Simulation summary

We ran DFT-r2SCAN on Mg2In3Sn (Fmmm) and found that its mean Bader effective charge Q_B of Mg is 1.45 e, its mean Bader effective charge Q_B of In is -0.60 e and its mean Bader effective charge Q_B of Sn is -1.10 e. We ran r²SCAN+rVV10 with HSE06 band edges on a P vacancy (VP) in HfP2S6 (Fdd2) and found that its (+/0) charge transition level above the VBM is 1.38 eV, its donor ionization energy (+/0) is 1.87 eV, its acceptor ionization energy (0/-) is 1.71 eV and its (0/-) charge transition level below the CBM is 1.53 eV. When a Nb2AlC contact on germanium(100) is calculated with DFT-r2SCAN, the interfacial energy is 0.76 J m-2. We ran DFT-r2SCAN on a neutral Rh-on-Co antisite in RhCo3 (P63/mmc) (24-atom cell) and found that its average outward movement of the atoms coordinating the defect site is 0.032 Å and its largest displacement magnitude among host-lattice atoms is 0.063 Å. We ran r²SCAN+rVV10 on non-crystalline Si57N17H26 (at.%, density 2.455 g/cm³) (remark: a learned potential made the glass; this method failed its lab check; its conductivities tend to be low) and found that its Allen-Feldman thermal conductivity at 300 K is 0.703 W/m·K and its thermal diffusivity at 300 K is 0.359 mm²/s. We ran DFT-HSE06 on Rb vacancy (V_Rb) diffusion in rock salt rubidium fluoride (-1 charge state) and found that its migration energy for a single jump over the shortest distance (3.99 Å) is 0.70 eV. When the Al4Co3 (10-11) surface (R-3m) (3.4 Å film) is calculated with DFT-PBEsol, the magnetization M is 0.30 μB/atom. We ran DFT-r2SCAN on AuHf3C2 (P6_3/mmc) and found that its modulus of rigidity (G) is 83.6 GPa, its E-modulus is 218 GPa, its ν is 0.30, its ρ is 13.9 g/cm3, its bulk modulus is 182 GPa and its universal elastic anisotropy index is 0.86. We ran DD-r²SCANH on OsTiTe (F-43m) (on the lattice of TiFeTe) and found that its calculated bandgap is 1.48 eV. We ran r²SCAN+U on Zn3CuRb4F12 (I4/mmm) and found that its ΔE_hull is 8 meV atom⁻¹ and its ρ is 4.97 g/cm3. When an O vacancy (VO) in wurtzite beryllia is calculated with DFT-HSE06 (remark: further charges may be stable), the emission bandwidth at 300 K for electron capture by a center of charge +1 is 1.01 eV. When Si vacancy in MgSiAsP (I212121) is calculated with DFT-HSE06 (remark: further charges may be stable), the (2+/+) charge transition level above the VBM is 0.70 eV, the (2+/+) charge transition level below the CBM is 1.19 eV, the (+/0) charge transition level above the VBM is 0.72 eV, the donor ionization energy (+/0) is 1.17 eV and the (0/2-) charge transition level above the VBM is 1.84 eV. We ran DFT-r2SCAN on TlK2AsF6 (P1) and found that its n(K 3p) per atom summed over filled states is 6.0, its DOS-weighted average of E − E_VBM over occupied K 3p states is -11.67 eV, its n(Tl 6s) per atom summed over filled states is 1.8, its DOS-weighted average of E − E_VBM over occupied Tl 6s states is -2.59 eV, its n(Tl 6p) per atom summed over filled states is 0.5 and its DOS-weighted average of E − E_VBM over occupied Tl 6p states is -2.53 eV. We ran BEEF-vdW on Cu2I3 (Cc) and found that its calculated bandgap is 0.00 eV. When hole-type charge carriers in Ag2SiSe3 (Cc) is calculated with r²SCAN+SOC, the Seebeck coefficient at 600 K and a carrier concentration of 1e+18 cm⁻³ is 732 μV K⁻¹, the Seebeck coefficient at 600 K and a carrier concentration of 1e+19 cm⁻³ is 533 μV K⁻¹, the Seebeck coefficient at 600 K and a carrier concentration of 1e+20 cm⁻³ is 336 μV K⁻¹ and the Seebeck coefficient at 600 K and a carrier concentration of 1e+21 cm⁻³ is 139 μV K⁻¹. When tetragonal lanthanum oxyfluoride (100) on β-SiB3(110) is calculated with r²SCAN+rVV10, the ideal work of separation (W_sep) is 1.63 J m-2, the shortest interfacial contact distance is 1.39 Å and the interfacial dipole shift is -2.00 eV. We ran DFT-r2SCAN on Mo3TaTi2 (Cmmm) and found that its atomic volume is 16.1 Å³ per atom. When La(CO3)(OH) (P212121) is calculated with r²SCAN+SOC, the r2SCAN gap with SOC is 5.52 eV. When InCl (indium monochloride) (Cmcm) (+0.75% biaxial strain in the (001) plane) is calculated with DFT (LDA), the strain-induced change in total energy is -0.029 meV atom⁻¹ and the average in-plane stress (σ_xx + σ_yy)/2 (tensile > 0) is 0.197 GPa. When SiTe2 (silicon ditelluride) (Fdd2) (temperature: 900, bands: hse06, carriers: electrons, doping: 19) is calculated with AMSET without the carriers' screening of phonons (r²SCAN's bands fitted to HSE06's, with spin-orbit coupling), the S (AMSET, n_e = 10¹⁹ cm⁻³, T = 900 K) is -474 μV K⁻¹, the maximum n-type power factor at 900 K (AMSET) is 9.0 μW/(cm K²), the maximum n-type power factor along the best axis at 900 K (AMSET) is 15.2 μW/(cm K²), the AMSET peak σS² along the most favourable axis divided by σS² along the least favourable axis at equal n-type doping and 900 K is 3.3 and the maximum n-type thermoelectric figure of merit at 900 K for an assumed κ_L is 0.65. When Sn2Zr5Si2 (Cmce) is calculated with DFT-r2SCAN, the avg. Im ε_inter for λ from 800 to 2500 nm is 30. We ran r²SCAN+SOC on costibite cobalt sulfoantimonide (Pmn2_1) (remark: The undoped crystal's own electrons and holes change the coefficient by 10 μV/K or more up to 10²⁰ per cm³ at 300 K, up to 10²⁰ at 600 K and up to 10²⁰ at 900 K, and the second set's often at heavier doping and lower temperature too. Those values, of which some even have their sign reversed, hang on the overlap, and on giving electrons and holes the same relaxation time. r2SCAN can close a real gap. HSE06 gives these bands a gap of 0.58 eV) and found that its carrier concentration n = p in the undoped material at 300 K is 4.2e+19 cm^-3, its carrier concentration n = p in the undoped material at 600 K is 9.9e+19 cm^-3 and its carrier concentration n = p in the undoped material at 900 K is 1.9e+20 cm^-3. When B-Nb2O5 (C2/c) is calculated with DFT-r2SCAN, the hole polaron binding energy (Fröhlich model) is 333 meV and the electron polaron binding energy (Fröhlich model) is 203 meV. We ran DFT-r2SCAN on Sn2Nb3HfC2 (P3m1) and found that its closest Nb–C contact distance is 2.20 Å, its closest Hf–C contact distance is 2.25 Å and its closest Nb–Sn contact distance is 2.98 Å.